DFT results

| compound | space group | method | shear modulus of elasticity [GPa] | tensile modulus [GPa] | Poisson coefficient | calculated density [g/cm3] | B [GPa] | universal anisotropy index A^U |
|---|---|---|---|---|---|---|---|---|
| BaMg$_4$Ag$_2$ | #136 | r²SCAN | 17.1 | 45.0 | 0.31 | 4.29 | 40.0 | 1.5 |
| Zr$_2$RuPd | #123 | r²SCAN | 44.9 | 124 | 0.38 | 9.02 | 168 | 0.18 |